Formula; Symmetry; Method; Result
Fr2GaAlSe4; C2; r²SCAN+rVV10; "magnitude of the Al quadrupole coupling constant 0.925 MHz; max. NQR freq. (Al) 0.275 MHz"
CsHSO4; #14; DFT-r2SCAN; "magnitude of the H quadrupole coupling constant 0.170 MHz; max. NQR freq. (H) 0.134 MHz; EFG tensor eigenvalue Vzz for S 5.53 ×10²¹ V/m²; ηQ(S) 0.37; magnitude of the S quadrupole coupling constant 9.27 MHz; max. NQR freq. (S) 4.74 MHz"
SrPd2As2; I4/mmm; DFT-r2SCAN; "magnitude of the As quadrupole coupling constant 105 MHz; max. NQR freq. (As) 52.4 MHz"
HfCo5B2; Immm; DFT-r2SCAN; "magnitude of the B quadrupole coupling constant 0.483 MHz; max. NQR freq. (B) 0.242 MHz"
RbAg3Br4; #121; r²SCAN+rVV10; "magnitude of the Br quadrupole coupling constant 128 MHz; max. NQR freq. (Br) 71.3 MHz"
Hf2VFe3; #166; DFT-r2SCAN; "magnitude of the V quadrupole coupling constant 3.36 MHz; max. NQR freq. (V) 0.720 MHz; EFG tensor eigenvalue Vzz for Fe -2.59 ×10²¹ V/m²; ηQ(Fe) 0.09"
LaTa2Ru3; #123; DFT-r2SCAN; "magnitude of the Ta quadrupole coupling constant 564 MHz; max. NQR freq. (Ta) 121 MHz"
Au2BiSb2; #166; r²SCAN+rVV10; "magnitude of the Sb quadrupole coupling constant 165 MHz; max. NQR freq. (Sb) 49.4 MHz"
Ba2NiBi5; #107; r²SCAN+rVV10; "magnitude of the Ni quadrupole coupling constant 8.19 MHz; max. NQR freq. (Ni) 4.10 MHz"
C10H22Cl2CuN2O8S2; #2; r²SCAN+rVV10; "magnitude of the Cu quadrupole coupling constant 16.7 MHz; max. NQR freq. (Cu) 8.37 MHz; EFG tensor eigenvalue Vzz for S -17.6 ×10²¹ V/m²; ηQ(S) 0.83; magnitude of the S quadrupole coupling constant 29.6 MHz; max. NQR freq. (S) 16.4 MHz"
NaLiRuCl6; #163; DFT-r2SCAN; "magnitude of the Li quadrupole coupling constant 0.016 MHz; max. NQR freq. (Li) 0.008 MHz; EFG tensor eigenvalue Vzz for Ru 20.8 ×10²¹ V/m²; ηQ(Ru) 0.02; magnitude of the Ru quadrupole coupling constant 231 MHz; max. NQR freq. (Ru) 69.3 MHz"
Sc3RuRh2Ga3; #189; DFT-r2SCAN; "magnitude of the Ru quadrupole coupling constant 79.9 MHz; max. NQR freq. (Ru) 24.0 MHz; EFG tensor eigenvalue Vzz for Rh 9.32 ×10²¹ V/m²; ηQ(Rh) 0.00; EFG tensor eigenvalue Vzz for Ga 5.01 ×10²¹ V/m²; ηQ(Ga) 0.74"
Sr2TaVO6; #87; r²SCAN+U; "magnitude of the Ta quadrupole coupling constant 320 MHz; max. NQR freq. (Ta) 68.6 MHz; EFG tensor eigenvalue Vzz for V -7.91 ×10²¹ V/m²; ηQ(V) 0.00; magnitude of the V quadrupole coupling constant 9.94 MHz; max. NQR freq. (V) 2.13 MHz"
CaPd2Al5; #71; DFT-r2SCAN; "magnitude of the Pd quadrupole coupling constant 30.6 MHz; max. NQR freq. (Pd) 8.85 MHz"
Na5Co2S4Br; #107; DFT-r2SCAN; "magnitude of the S quadrupole coupling constant 5.36 MHz; max. NQR freq. (S) 2.81 MHz; EFG tensor eigenvalue Vzz for Br -1.50 ×10²¹ V/m²; ηQ(Br) 0.00; magnitude of the Br quadrupole coupling constant 11.2 MHz; max. NQR freq. (Br) 5.58 MHz"
Ca3Sc2TaN6; #12; DFT-r2SCAN; "magnitude of the Ta quadrupole coupling constant 252 MHz; max. NQR freq. (Ta) 53.6 MHz"
LaPd6Zn; #123; DFT-r2SCAN; "magnitude of the Zn quadrupole coupling constant 2.05 MHz; max. NQR freq. (Zn) 0.616 MHz"
Rb2NaZrOF5; #107; DFT-r2SCAN; "magnitude of the Na quadrupole coupling constant 1.34 MHz; max. NQR freq. (Na) 0.669 MHz; EFG tensor eigenvalue Vzz for Zr -10.1 ×10²¹ V/m²; ηQ(Zr) 0.00; magnitude of the Zr quadrupole coupling constant 42.9 MHz; max. NQR freq. (Zr) 12.9 MHz"
Cs2NaAcCl6; #14; r²SCAN+rVV10; "magnitude of the Na quadrupole coupling constant 0.130 MHz; max. NQR freq. (Na) 0.070 MHz; EFG tensor eigenvalue Vzz for Ac 1.74 ×10²¹ V/m²; ηQ(Ac) 0.83"
C16H13BrN2O4S; #2; r²SCAN+rVV10; "magnitude of the Br quadrupole coupling constant 552 MHz; max. NQR freq. (Br) 277 MHz"
ScMg2Ru; #99; DFT-r2SCAN; "magnitude of the Ru quadrupole coupling constant 88.6 MHz; max. NQR freq. (Ru) 26.6 MHz"
LaCoZn2; #63; DFT-r2SCAN; "magnitude of the Co quadrupole coupling constant 43.8 MHz; max. NQR freq. (Co) 9.23 MHz; EFG tensor eigenvalue Vzz for Zn 3.03 ×10²¹ V/m²; ηQ(Zn) 0.59; magnitude of the Zn quadrupole coupling constant 8.93 MHz; max. NQR freq. (Zn) 2.53 MHz"
CaAs2I8; #2; r²SCAN+rVV10; "magnitude of the As quadrupole coupling constant 70.2 MHz; max. NQR freq. (As) 38.3 MHz"
BaPdBi; P63/mmc; r²SCAN+rVV10; "magnitude of the Pd quadrupole coupling constant 43.9 MHz; max. NQR freq. (Pd) 13.2 MHz; EFG tensor eigenvalue Vzz for Bi -42.2 ×10²¹ V/m²; ηQ(Bi) 0.00; magnitude of the Bi quadrupole coupling constant 430 MHz; max. NQR freq. (Bi) 71.7 MHz"